At the r2SCAN with HSE06 band edges level, largely disordered AlSc/a-Al₂O₃, with 4.5 interfacial O atoms per nm² (remark: a learned potential made the glass; doubtful) shows a Schottky barrier Φp of 5.314 eV.
At the r2SCAN with HSE06 band edges level, Hf₃Ba/a-Al₂O₃ (remark: a learned potential made the glass; doubtful) shows a Schottky barrier Φp of 5.043 eV.
At the r2SCAN with HSE06 band edges level, Ti₃Ru/a-Al₂O₃ (remark: a learned potential made the glass; doubtful) shows a Schottky barrier Φp of 4.697 eV.
At the r2SCAN with HSE06 band edges level, crystalline Hf₃Ta/a-ZrO₂, with 2 interfacial O atoms per nm² (remark: a learned potential made the glass; doubtful) shows a Schottky barrier Φp of 4.291 eV.